First-principles data

Within r²SCAN+SOC, GeGa2O4 (space group Ama2) is found to have a calculated widest gap near the Fermi level of 3.851 eV and a calculated gap between filled and empty levels of 3.851 eV.

monoclinic mercury beryllium sulfide (HgBeS2) (space group #8) was studied in r²SCAN, where its strongest Raman line equals 63 cm-1, its strongest Raman line percent of area equals 34, its strongest Raman line efficiency equals 2600 ×10⁻⁹ per cm per sr, its total Raman efficiency equals 7500 ×10⁻⁹ per cm per sr and its mean electronic permittivity equals 6.72.

Within PBE0, Li on Zn's site next to N on O's site in InGaZnO4 (space group P2/m) (an ordered alloy) (remark: the host may rearrange around Li_Zn–N_O(+6); Li_Zn–N_O(+6) may not be converged; N_O(+5) may not be converged) is found to have a binding energy (positive if they attract) (Li_Zn(+1) + N_O(+5) → Li_Zn–N_O(+6)) of 1.23 eV.

Within r²SCAN, monoclinic intermetallic Sc2Cu2Zn3 (space group #12) is found to have a states at the Fermi level of 0.54 per eV per atom.

RbSrIrCl6 (space group P312) was studied in r²SCAN+rVV10, where its electron mass (in the ab plane) equals 5.7 m_e and its electron mass (along c) equals 3.0 m_e.

Within HSE, trigonal zinc sulfide (ZnS) (space group #156) (at 2 GPa) is found to have a lattice constant a of 3.804 Å, a lattice constant c of 68.35 Å, a density of 4.156 g/cm³, a mean distance to the nearest neighbour of 2.329 Å, a shortest distance from S to its first shell of neighbours of 2.329 Å and a longest distance from S to its first shell of neighbours of 2.333 Å. In experiments on ZnS (phase not stated) at ambient pressure, the density is 4.075 g/cm³.

monoclinic KCaGeCl5 (space group #15) was studied in r²SCAN+rVV10, where its mean Bader basin volume (K) equals 21.3 Å³, its mean Bader basin volume (Ca) equals 13.3 Å³, its mean Bader basin volume (Ge) equals 18.8 Å³ and its mean Bader basin volume (Cl) equals 33.7 Å³.

Within HSE, tetragonal intermetallic NbAgGa2 (space group #123) is found to have a density of states within about 0.4 eV of the Fermi level of 0.218 states/eV per atom.

WBrCl3 (space group P-1) was studied in r²SCAN+U+rVV10, where its energy above hull equals 30 meV/atom and its density equals 4.75 g/cm³.

cubic silver cobalt selenide (AgCo4Se8) (space group #216) was studied in r²SCAN, where its interband ε2 (0.5 eV) equals 31, its interband ε2 (0.75 eV) equals 43, its interband ε2 (1 eV) equals 11, its interband ε2 (1.25 eV) equals 12, its interband ε2 (1.5 eV) equals 13 and its interband ε2 (2 eV) equals 13.

Au4SiP8 (space group I41/a) was studied in r²SCAN shifted to the HSE06 gap, where its refractive index at 589 nm (across c) equals 5.13 and its refractive index at 589 nm (along c) equals 5.01.

monoclinic intermetallic Hf2PtGa2(0 0 1) (space group #12) (8.6 Å film) was studied in optB88-vdW, where its work function equals 3.9 eV.

CuMo3S4 (space group P-1) was studied in r²SCAN, where its bulk modulus equals 92 GPa.

hexagonal potassium ytterbium oxide (KYbO2) (space group #194) was studied in r²SCAN, where its effective density of valence states at 300 K equals 2.6e+20 per cm³, its distance to the next valence band of its spin equals 0.00 eV and its distance to the valence top of the other spin equals 0.49 eV.

triclinic Cs4BiCu6SbF22 (space group #1) was studied in r²SCAN+U, where its bulk modulus equals 37 GPa.

tetragonal intermetallic SrZnGa3 (space group #119) was studied in r²SCAN, where its interband ε2 (0.5 eV) equals 44, its interband ε2 (0.75 eV) equals 24, its interband ε2 (1 eV) equals 15, its interband ε2 (1.25 eV) equals 18, its interband ε2 (1.5 eV) equals 18 and its interband ε2 (2 eV) equals 29.

monoclinic C14H16N14Zn (space group #12) was studied in r²SCAN+rVV10 shifted to the HSE06 gap, where its refractive index at 589 nm (along b) equals 1.67, its refractive index at 589 nm (at 5° from c) equals 1.71 and its refractive index at 589 nm (nearly perpendicular to the bc plane) equals 1.83.

Within HSE, a vacancy of O next to interstitial H in ZrSiO4 (space group I41/amd) is found to have a metastable transition level above valence band (+3/+2) of 4.04 eV, a metastable transition level below conduction band (+3/+2) of 2.41 eV, a metastable transition level above valence band (0/-1) of 5.33 eV and a metastable transition level below conduction band (0/-1) of 1.12 eV.

Within r²SCAN, LiSmCu2P2 (space group P-3m1) is found to have a phonon-limited resistivity at 300 K of 34 μΩ cm.

hexagonal niobium tungsten sulfide (Nb3WS6) (space group #182) was studied in r²SCAN, where its field gradient Vzz (W) equals 12.5 ×10²¹ V/m², its field gradient's asymmetry (W) equals 0.20, its field gradient Vzz (S) equals 2.26 ×10²¹ V/m², its field gradient's asymmetry (S) equals 0.53, its quadrupole coupling size (S) equals 3.79 MHz and its highest NQR line (S) equals 1.98 MHz.

Within r²SCAN, tetragonal intermetallic CaYAu2 (space group #123) is found to have a resistivity times mean free path along worst axis of 10.9 ×10⁻¹⁶ Ω m².

Within r²SCAN, monoclinic Ca5Si2N6 (space group #15) is found to have a r2SCAN gap without the coupling of 2.67 eV.

trigonal intermetallic Nb2Ru (space group #164) was studied in MACE-MPA-0 (machine-learned potential), where its elastic constant C44 equals 84.61 GPa, its Poisson's ratio (Hill average) equals 0.356, its longitudinal speed of sound in a polycrystal equals 5.853 km/s, its transverse speed of sound in a polycrystal equals 2.771 km/s and its elastic Debye temperature equals 363.9 K.

Within EAM (force field), tetragonal intermetallic TaW4 (space group #87) is found to have a lowest optical phonon at the zone centre (negative if imaginary) of 133.9 cm⁻¹.

Within optB88-vdW, tetragonal yttrium lutetium gallium nitride (Y2LuGaN) (space group #123) (on the lattice of Y2ScGaN) is found to have a density of states within about 0.2 eV of the Fermi level of 0.381 states/eV per atom.

Within r²SCAN, rhombohedral Sr2CuO2Br (space group #166) is found to have a field gradient Vzz (Sr) of 10.3 ×10²¹ V/m², a field gradient's asymmetry (Sr) of 0.00, a quadrupole coupling size (Sr) of 75.7 MHz, a highest NQR line (Sr) of 12.6 MHz, a field gradient Vzz (Cu) of -10.1 ×10²¹ V/m² and a field gradient's asymmetry (Cu) of 0.00.

Within r²SCAN+rVV10 with HSE06 band edges, the C-type Lu2Si2O7(110)/cubic BaO(100) heterojunction is found to have a valence offset (film less substrate) of -1.11 eV and a conduction offset (film less substrate) of 2.39 eV.

Within r²SCAN, rhombohedral intermetallic La8RhIr4 (space group #166) is found to have a bulk modulus of 43 GPa.

orthorhombic RuSbAs (space group #31) was studied in r²SCAN, where its r2SCAN gap without the coupling equals 0.18 eV.

Within r²SCAN with spin–orbit coupling, trigonal indium titanium fluoride (In2TiF6) (space group #164) is found to have a r2SCAN gap with the coupling of 2.69 eV.

Within r²SCAN, Li6BiP (space group R-3m) is found to have a nearest neighbours (Li–P) of 2.51 Å, a nearest neighbours (Li–Li) of 2.65 Å and a nearest neighbours (Li–Bi) of 2.84 Å.

Within GGA-PBEsol, orthorhombic In4Sb3Se (space group #25) is found to have a volume of 27 Å³/atom.